Calculated properties

Formula & Space group & Case & expt. & Functional & Remark & Static dielectric constant \\
\hline
tetragonal AlGaAs₂ & No. 115 & ε_biax = -4.5% in the (001) plane, all other strains zero & - & PBEsol & doubtful & 12.3 \\
zabuyelite (Li₂CO₃) & No. 15 & +0.8% biaxial strain parallel to (001) & unstrained Li2CO3 (C2/c): static permittivity = 4.9 (291 K, at 0.2 MHz) & PBEsol & - & 5.6 \\
monoclinic Ge₂SiN₄ & No. 9 & uniaxial ε_[010] = -3%, ε_⊥ = 0 & - & r²SCAN & - & 10.3 \\
orthorhombic TiGeO₄ & No. 65 & - & - & PBEsol & doubtful & 65.5 \\
monoclinic ScOI & No. 12 & - & - & r²SCAN+D4 & - & 16.6 \\
tetragonal Al₂HgS₄ & No. 82 & - & - & r²SCAN & - & 10.0 \\
orthorhombic AuKS & No. 63 & - & - & r²SCAN & - & 9.7 \\
tetragonal SnK₂I₆ & No. 87 & - & - & r²SCAN+rVV10 & - & 9.4 \\
half-Heusler IrTiSb & - & - & - & r²SCAN+rVV10 & - & 24.0 \\
monoclinic ZrMgAc₂O₆ & No. 14 & - & - & r²SCAN & - & 27.8 \\
monoclinic Sc₂Se₃ & No. 12 & - & - & r²SCAN & - & 22.6 \\
tetragonal Ag₂Na₂KCl₅ & No. 139 & - & - & r²SCAN & - & 11.8 \\